r²SCAN predicts that monoclinic TiMgGd₂O₆ (P2₁/c) has an absolute value of the nuclear quadrupole coupling constant of magnesium of 1.42 MHz, a highest Mg NQR frequency of 0.397 MHz, a principal component of the electric field gradient at the titanium site of 1.20 ×10²¹ V/m², a Ti-site field-gradient asymmetry parameter of 0.91, an absolute value of the nuclear quadrupole coupling constant of titanium of 7.15 MHz and a highest Ti NQR frequency of 1.40 MHz.
r²SCAN predicts that SrCa2Ga (Cmcm) has an absolute value of the nuclear quadrupole coupling constant of gallium of 20.4 MHz and a highest Ga NQR frequency of 11.4 MHz.